Calculated properties

rhombohedral LaNiIr2Al4 in R-3m by r2SCAN meta-GGA => occupation n_5d per La atom 2.2, La 5d-band center vs. E_F (occupied states) -1.86 eV, occupation n_4f per La atom 0.1, La 4f-band center vs. E_F (occupied states) -1.46 eV, occupation n_3d per Ni atom 8.9, Ni 3d-band center vs. E_F (occupied states) -2.50 eV
monoclinic Co2TeO3 in C2/c, evaluated at temperature T = 600 K by r2SCAN+U => median speed of heat-carrying phonons along the highest-κ direction 2.4 km/s, median lifetime of heat-carrying phonons along the direction of highest thermal conductivity 6.3 ps
hexagonal CaPd6Al4 in P-6m2 by r2SCAN meta-GGA => N_3d(E_F) of Ca in states/(eV·Ca atom) 0.29, N_4d(E_F) of Pd in states/(eV·Pd atom) 0.16, N_3p(E_F) of Al in states/(eV·Al atom) 0.33
rhombohedral Rh2Pt3Cu2 in R3m, at 8 gigapascals by DFT (PBEsol) => average DOS within approximately ±0.2 eV of the Fermi level 1.207 states/eV per atom
triclinic MnMo2O8 in P-1 by r2SCAN+U+rVV10 => formation energy from the elements -1.8 eV per atom
cubic LaIn3(110) slab in Pm-3m, outermost layer 2 In, subsurface LaIn by r2SCAN meta-GGA => E_vac − E_F 4.0 eV
orthorhombic La2InSbO7 in Imma by r2SCAN meta-GGA => occupation n_5d per La atom 1.1, occupied La 5d band center relative to the valence band maximum -2.56 eV, occupation n_4f per La atom 0.2, occupied La 4f band center relative to the valence band maximum -1.68 eV, occupation n_5s per In atom 0.5, occupied In 5s band center relative to the valence band maximum -4.57 eV
orthorhombic HfZr2PtAu2Al3 in Amm2, ε_biax = -3% in the (001) plane by DFT-LDA => average DOS within approximately ±0.2 eV of the Fermi level 0.369 states/eV per atom
orthorhombic ordered ZnTe0.8S0.2(010) slab in Imm2, outermost layer Zn, subsurface Te, Te, Zn and ZnS by r2SCAN+rVV10 => surface energy σ 0.5 J/m^2
tetragonal Rb2MnCl2F2 in I4/mmm by r2SCAN+U => volume 22 Å³ per atom
C16H14N4O5 in P-1 by r2SCAN meta-GGA => r2SCAN band gap without spin-orbit coupling 2.74 eV
tetragonal TiNbRu2 in P4/mmm by r2SCAN meta-GGA => unscreened intraband plasma energy 4.64 eV, lowest bare plasma energy over all polarisations 3.91 eV, first (lowest) plasmon energy 10.65 eV, solar absorptance of an opaque sample 40 %, visible light transmittance of a 10 nm film 12 %, energy width ΔE of the hyperbolic window 0.00 eV